DFT results

formula, space group, case, functional, remark, result
CN4Si2, Aea2, uniaxially strained by +1.2% along [100], HSE06+BSE, -, EB of the lowest-lying direct exciton 1.563 eV; refractive index at λ = 589 nm from the Bethe–Salpeter equation 1.899
Mn2O3Pr2Se2, I4/mmm, 300 K, r²SCAN, -, 50% quantile of the κL-weighted phonon frequency distribution for a 100 nm grain size 161 1/cm; 90% quantile of the κL-weighted phonon frequency distribution for a 100 nm grain size 415 1/cm
Bi2O13P4, C2/c, -, r²SCAN, -, "O rms displacement from equilibrium along a, ⟨u_a²⟩^(1/2), at 298 K 0.109 Å; r.m.s. amplitude of vibration of oxygen parallel to the b axis at 298 K 0.113 Å; √⟨u_c²⟩ of O at 298 K 0.113 Å"
grandidierite (Al3BMgO9Si), -, -, r²SCAN, -, "O rms displacement from equilibrium along a, ⟨u_a²⟩^(1/2), at 298 K 0.078 Å; r.m.s. amplitude of vibration of oxygen parallel to the b axis at 298 K 0.067 Å; √⟨u_c²⟩ of O at 298 K 0.070 Å"
Pd2AgBi, Fm-3m, (110) surface, r²SCAN, -, surface energy γ 0.8 J/m2
cubic Ra(110)/cubic GaP(110) junction, -, -, r²SCAN+rVV10, -, shortest film–substrate distance 3.26 Å; interfacial dipole -2.04 eV
NSb2Ti4, Pbam, -, r²SCAN, -, avg. Bader vol. (Ti) 11.7 Å^3; avg. Bader vol. (Sb) 29.3 Å^3; avg. Bader vol. (N) 12.9 Å^3
strontium calcium tin sulfide (Sr3Ca3SnS8), R-3m, electrons as charge carriers, HSE06+SOC, -, maximum power factor per unit relaxation time (PF/τ) at room temperature 2.5 ×10¹⁰ W/(m K² s); maximum power factor per unit relaxation time (PF/τ) at 600 K 6.7 ×10¹⁰ W/(m K² s); maximum power factor per unit relaxation time (PF/τ) at 900 K 12 ×10¹⁰ W/(m K² s)
cubic antiperovskite BiCa3N, -, V_N defect, r²SCAN with HSE06 band edges, further charges may be stable, transition level ε(+1/+2) measured from the VBM 0.52 eV; transition level ε(+1/+2) measured down from the CBM 0.53 eV; transition level ε(0/+1) measured from the VBM 1.04 eV; transition level ε(0/+1) measured down from the CBM 0.01 eV
intermetallic Sc2Cd, Cmcm, -, HSE, -, lowest Γ-point phonon frequency excluding acoustic modes (imaginary reported as negative) 38.73 1/cm
intermetallic Y4ScAg5, P4/mmm, -, r²SCAN, -, partial DOS of Y 4d states at EF per eV and Y atom 0.77; partial DOS of Sc 3d states at EF per eV and Sc atom 0.91; partial DOS of Ag 4d states at EF per eV and Ag atom 0.056
HfO25SbTa7Te, Amm2, -, HSE, -, net spin moment 0.0 μB per atom